Simulation summary

Nb2MnCo3 [P63/mmc]
functional: r²SCAN
magnetic moment per formula unit: 0.00 μB

Pb₁₅RhTe₂₄ [P1, No. 1]
functional: r²SCAN+rVV10
magnetic moment per formula unit: 0.00 μB

BaGeBr4 [P21]
functional: r²SCAN+rVV10
magnetic moment per formula unit: 0.00 μB

La₃B₂N₃ [P2/m, No. 10]
functional: r²SCAN
magnetic moment per formula unit: 0.00 μB

Zr₃O [P6₃22, No. 182]
functional: r²SCAN
magnetic moment per formula unit: 0.00 μB

Ba2CaAlSi2 [Ibam]
functional: r²SCAN
magnetic moment per formula unit: 0.81 μB

CaCr₂O₄ [Pmma, No. 51]
functional: r²SCAN
magnetic moment per formula unit: 0.00 μB

perovskite MgNi₃C
functional: vdW-DF2
magnetic moment per formula unit: 0.00 μB

Lu₃ScV₄O₁₆ [P4̄m2, No. 115]
functional: r²SCAN
magnetic moment per formula unit: 0.00 μB

LiMg4GaSi [P4/mmm]
functional: r²SCAN
magnetic moment per formula unit: 0.00 μB

HfOsBe₂ [P4/mmm, No. 123]
functional: r²SCAN
magnetic moment per formula unit: 0.00 μB

Mo₅NiP₂ [C2, No. 5]
functional: r²SCAN+rVV10
magnetic moment per formula unit: 0.00 μB

Al4AsP3 [P63mc]
functional: r²SCAN
magnetic moment per formula unit: 0.00 μB

FeCoPd₆ [P4/mmm, No. 123]
functional: LDA
magnetic moment per formula unit: 6.97 μB

Pd₁₄CuSn [Amm2, No. 38]
functional: r²SCAN
magnetic moment per formula unit: 2.81 μB

Li₂HfWO₆ [R3, No. 146]
functional: r²SCAN
magnetic moment per formula unit: 0.00 μB

SrPrIr₄ [F4̄3m, No. 216]
functional: r²SCAN
remark: 4f moments left out
magnetic moment per formula unit: 0.00 μB

Na₄W₅O₁₆ [I4/mmm, No. 139]
functional: r²SCAN
magnetic moment per formula unit: 0.00 μB

CoPd₃Ni₄ [I4/mmm, No. 139]
functional: HSE
remark: doubtful: the run may have ended in a false, metastable or unconverged electronic or spin state
magnetic moment per formula unit: 6.52 μB

La₂MgTe₃Se [Pnma, No. 62]
functional: r²SCAN
magnetic moment per formula unit: 0.00 μB

WAlGe [P3₂12, No. 153]
functional: r²SCAN
magnetic moment per formula unit: 0.00 μB

Sr₂CuCrO₄ [P4/mmm, No. 123]
functional: r²SCAN
remark: not the ground state
magnetic moment per formula unit: 3.87 μB

HgZnS₂ [I4̄2d, No. 122]
functional: HSE06+D3
magnetic moment per formula unit: 0.00 μB

Na₂RuO₄ [Fd3̄m, No. 227]
functional: r²SCAN
magnetic moment per formula unit: 0.00 μB